DFT results

C2/c Ta2O5(111) on Fm-3m Ni(110) by r2SCAN+rVV10 (remark: an idealized interface; this method failed its lab check) => ion-relaxed inverse interfacial capacitance C_i⁻¹ -0.9 m²/F, ΔEOT in the static (relaxed-ion) limit -0.3 Å
Pca21 HfO2(210) on I41/amd Mo2N(101), which rearranged by r2SCAN+rVV10 (remark: an idealized interface; this method failed its lab check) => ion-relaxed inverse interfacial capacitance C_i⁻¹ 0.4 m²/F, ΔEOT in the static (relaxed-ion) limit 0.1 Å
Nb2O5(100) on Pt(111) by r2SCAN+rVV10 (remark: it rests on a soft mode; an idealized interface; this method failed its lab check) => ion-relaxed inverse interfacial capacitance C_i⁻¹ -1.7 m²/F, ΔEOT in the static (relaxed-ion) limit -0.6 Å